First-principles data

Formula & Symmetry & Case & Functional & κL ∥ a (within one 100 nm grain) [W m⁻¹ K⁻¹] & κL along b in a single 100 nm grain [W m⁻¹ K⁻¹] & Phonon thermal conductivity in the c direction inside one 100 nm grain [W m⁻¹ K⁻¹] \\
\hline
Ba2WN3 & P-1 & at a temperature of 600 K & r2SCAN meta-GGA & 1.1 & 1.1 & 1.3 \\
BaW2O6 & C2/m & at a temperature of 300 K & r2SCAN+U & 3.3 & 3.7 & 1.7 \\
tristrontium magnesium disilicate (Sr3MgSi2O8) & C2/c & at a temperature of 600 K & r2SCAN meta-GGA & 1.4 & 1.2 & 1.3 \\
SrZr(BO3)2 & R-3 & at a temperature of 300 K & r2SCAN meta-GGA & 4.0 & 4.0 & 2.5 \\